{"compound": "RhPt3", "space_group": "P4/mmm", "method": "PBEsol", "cell volume [Å³]": 58.62, "number of formula units Z": 1}
{"compound": "La3NOS2", "space_group": "C2/m", "method": "PBEsol", "unit cell volume [Å³]": 622.9, "number of formula units Z": 4, "volume per atom [Å³]": 22.25}
{"compound": "MgCuSn", "space_group": "F-43m", "method": "PBE", "volume of the unit cell [Å³]": 244.0, "number of formula units Z": 4, "volume per atom [Å³]": 20.33}
{"compound": "PbO", "space_group": "F-43m", "method": "LDA", "cell volume V [Å³]": 166.9, "number of formula units Z": 4}
{"compound": "FeSeO4", "space_group": "Cmcm", "method": "CHGNet 0.3.0 (machine-learned potential)", "remark": "not the ground state; doubtful: it relaxed to a cell whose proportions differ from the given one's by over 8%", "conventional cell volume (24 atoms) [Å³]": 293.9, "volume per atom [Å³]": 12.25}
{"compound": "NaDyS2", "space_group": "R-3m", "method": "r2SCAN", "unit cell volume (hexagonal axes, Z = 3) [Å³]": 270.8}
{"compound": "BaCa2Sn", "space_group": "Cmcm", "method": "r2SCAN", "unit cell volume (16 atoms) [Å³]": 640.4}
{"compound": "GeSiO4", "space_group": "P21", "method": "PBEsol", "unit cell volume [Å³]": 177.2, "number of formula units Z": 2}
{"compound": "Y2Co2SiGe", "space_group": "Imma", "method": "HSE06", "unit cell volume [Å³]": 425.4, "number of formula units Z": 4, "volume per atom [Å³]": 17.72}
{"compound": "Na6CrFeSi2C2O14", "space_group": "Pm", "method": "PBEsol", "remark": "not the ground state", "cell volume V (Z = 1) [Å³]": 300.3, "volume per atom [Å³]": 11.55}
{"compound": "2H-WSe2", "space_group": "P63/mmc", "method": "LDA", "unit-cell volume [Å³]": 117.1, "number of atoms in the cell": 6}
{"compound": "Ca3Hg2As4", "space_group": "C2/m", "method": "LDA", "unit cell volume [Å³]": 394.7, "number of atoms in the cell": 18, "volume per atom [Å³]": 21.93}
{"compound": "MgCd2HgTe4", "space_group": "Cm", "method": "r2SCAN", "volume of the unit cell [Å³]": 559.6, "number of atoms in the cell": 16, "volume per atom [Å³]": 34.97}
{"compound": "PrScO3", "space_group": "Pnma", "method": "LAK", "unit cell volume [Å³]": 269.0, "number of formula units Z": 4}
{"compound": "Li4RaSb2", "space_group": "R-3m", "method": "HSE06", "unit cell volume (hexagonal axes, 21 atoms) [Å³]": 534.3, "volume per atom [Å³]": 25.44}
{"compound": "Ba2SrSO6", "space_group": "Fm-3m", "method": "PBEsol", "unit cell volume [Å³]": 538.5, "number of atoms in the cell": 40}
{"compound": "Hf2PbGeO8", "space_group": "Cmm2", "method": "PBEsol", "volume of the unit cell [Å³]": 290.0, "number of atoms in the cell": 24}
{"compound": "LaTiO3", "space_group": "I4/mcm", "method": "MACE-MPA-0 (machine-learned potential)", "unit-cell volume (Z = 4) [Å³]": 249.0}
{"compound": "hexagonal MnSb", "method": "r2SCAN", "conventional cell volume (Z = 2) [Å³]": 86.44}
{"compound": "Co4As3S5", "space_group": "R3", "method": "r2SCAN", "volume of the conventional unit cell (hexagonal axes, 36 atoms) [Å³]": 512.6}
{"compound": "BeF2", "space_group": "I-43m", "method": "r2SCAN", "unit cell volume [Å³]": 576.4, "number of formula units Z": 12, "volume per atom [Å³]": 16.01}
{"compound": "Fr6I5Br", "space_group": "C2/m", "method": "r²SCAN+rVV10", "unit-cell volume [Å³]": 1393, "number of atoms in the cell": 24}
{"compound": "TaNi2Cu", "space_group": "Pmmm", "method": "PBEsol", "unit cell volume (Z = 1) [Å³]": 49.44, "volume per atom [Å³]": 12.36}
{"compound": "MnCoAs2", "space_group": "P-3m1", "method": "r2SCAN", "conventional cell volume [Å³]": 61.80, "number of atoms in the cell": 4}
{"compound": "Ga4SeS3", "space_group": "P3m1", "method": "PBE+D3(BJ)", "unit-cell volume [Å³]": 177.7, "number of atoms in the cell": 8}
{"compound": "ZrHg2Sb", "space_group": "I-4m2", "method": "PBEsol", "unit cell volume [Å³]": 173.7, "number of formula units Z": 2}
{"compound": "(SOCl2)2(Cl2)", "space_group": "P-1", "method": "r²SCAN+D4", "conventional cell volume (Z = 1) [Å³]": 254.3}
{"compound": "Ti3AuAl2", "space_group": "P4/mmm", "method": "r²SCAN+SOC", "unit cell volume (6 atoms) [Å³]": 97.15}
{"compound": "ScSi2", "space_group": "Cmcm", "method": "PET-MAD-S 1.6 (machine-learned potential)", "cell volume (Z = 4) [Å³]": 203.9}
{"compound": "YAu2Ga2", "space_group": "I4/mmm", "method": "PET-MAD-S 1.6 (machine-learned potential)", "unit cell volume [Å³]": 195.7, "number of formula units Z": 2}
{"compound": "Ni4B3", "space_group": "C2/c", "method": "LDA", "unit cell volume (Z = 4) [Å³]": 226.2}
{"compound": "MnCu3AlB", "space_group": "Aem2", "method": "r2SCAN", "volume of the unit cell [Å³]": 297.8, "number of atoms in the cell": 24, "volume per atom [Å³]": 12.41}